According to PBE, lithium copper fluoride (Li3CuF6) in Pna2_1 has a unit cell volume (40 atoms) of 412.5 Å³.

According to r²SCAN, copper iron sulfide (Cu2Fe5S8) in P-42m has a unit-cell volume of 285.8 Å³ and a number of atoms in the cell of 15.

At the PET-OMat-S (machine-learned potential) level, barium nitride (Ba3N) in P6_3/mcm shows a unit cell volume of 365.5 Å³, a number of formula units Z of 2 and a volume per atom of 45.69 Å³.

At the PET-OMat-S (machine-learned potential) level, the Ta-Mo compound Ta3Mo in Pmma shows a volume of the conventional unit cell of 140.5 Å³ and a number of formula units Z of 2.